Simulation summary

GeSnSi2O8 (Immm) was studied in DFT (PBE), where its unit cell volume equals 229.6 Å³ and its number of formula units Z equals 2.

full-Heusler VMn$_{2}$Si was studied in MACE-MPA-0 (machine-learned potential), where its unit cell volume equals 183.6 Å³ and its number of formula units Z equals 4.

Within DFT (PBE), monoclinic WTiO$_{4}$ (P2$_{1}$/c, #14) is found to have a unit cell volume (12 atoms) of 133.9 Å³ and a volume per atom of 11.15 Å³.

Within HSE06 hybrid DFT, monoclinic Rb$_{2}$CO$_{3}$ (P2$_{1}$/c, #14) is found to have a unit cell volume of 451.2 Å³, a number of atoms in the cell of 24 and a volume per atom of 18.80 Å³.

Within HSE06 hybrid DFT, monoclinic CoPt$_{3}$ (C2/m, #12) is found to have a unit cell volume of 117.7 Å³, a number of formula units Z of 2 and a volume per atom of 14.71 Å³.

Within r2SCAN meta-GGA, tetragonal VFe$_{4}$Pt$_{5}$ (P4/mmm, #123) is found to have a unit cell volume of 139.2 Å³ and a number of formula units Z of 1.

orthorhombic HfTi$_{2}$GeO$_{8}$ (Immm, #71) was studied in DFT (PBEsol), where its unit cell volume equals 255.5 Å³ and its number of atoms in the cell equals 24.

Within rev-vdW-DF2, trigonal BeSe (P-3m1, #164) is found to have a unit cell volume (4 atoms) of 73.44 Å³ and a volume per atom of 18.36 Å³.